orthorhombic Sc3CuZn2 (space group Cmmm, no. 65) by r2SCAN meta-GGA => distance to the convex hull 5 meV/atom, cohesive energy (E_coh) 3.51 eV per atom, density of states at the Fermi level 0.73 per eV per atom, bare Sommerfeld coefficient 10.26 mJ/(mol K²), ρ 5.07 g cm⁻³